With DFT-r2SCAN, we obtain for Pr$_{6}$Zn$_{5}$ (space group I4/mmm, tetragonal) a formation energy per atom of -0.3 eV per atom. Calculations on neutral hydrogen at an interstitial site ($\mathrm{H_{i}}$) in SrW$_{4}$O$_{12}$ (space group Im$\bar{3}$m, cubic) (34-atom cell, chemical potentials of the pure elements) with PET-MAD-S 1.6 (machine-learned potential) (remark: doubtful: the cell's symmetry or starting geometry may have kept it from a lower structure) yield an E$_{f}$ of 3.2 eV. With DFT-r2SCAN, we obtain for BaCoAm$_{2}$S$_{5}$ (space group I4/mcm, tetragonal) a site-resolved magnetic moment (Co) of -2.30 Bohr magnetons and a site-resolved magnetic moment (Am) of 5.91 Bohr magnetons. With r2SCAN+SOC, we obtain for electrons as charge carriers in SrBr$_{2}$·H$_{2}$O (space group Pnma, orthorhombic) an absolute Seebeck coefficient S(T = 300 K) at doping level N = 1e+18 cm⁻³ of -349 μV/K, an absolute Seebeck coefficient S(T = 300 K) at doping level N = 1e+19 cm⁻³ of -165 μV/K and an absolute Seebeck coefficient S(T = 300 K) at doping level N = 1e+20 cm⁻³ of -46 μV/K.